C2 Fe3 Ta6 V3 (Imm2) by r²SCAN -> states at Fermi level with spin-orbit coupling 0.57 per eV per atom, cohesive energy with spin-orbit coupling 6.61 eV/atom